DFT results

Formula, Space group, Theory, Result
Mg₂₃La₆Te, Fm3̄m, r2SCAN, formation energy -0.2 eV per atom
Ni₅Mn, Cmmm, PBEsol+DMFT at 600 K with a fixed double counting, "magnetic ions' share of the states at the poorer edge of the gap by DMFT, taken as 0 if there is no gap or a wide band sets it 0.00 %"